Calculations on monoclinic TlPmS<sub>2</sub>O<sub>8</sub> (No. 12) with DFT (r2SCAN) (remark: 4f levels left out) yield an E_above_hull of 24 meV/atom, a mass density of 4.26 g/cm^3 and a formation energy E<sub>f</sub> calculated with spin–orbit coupling (SOC) of -2.001 eV/atom.